compound & space group & theory & result \\
\hline
SnZn3O4 & P3m1 & PBEsol & unit cell volume (Z = 1) 105.8 Å³; volume per atom 13.23 Å³ \\
CaCd₁₅Zn₈Se₁₆S₈ & P1 & HSEsol & unit cell volume (48 atoms) 1197 Å³ \\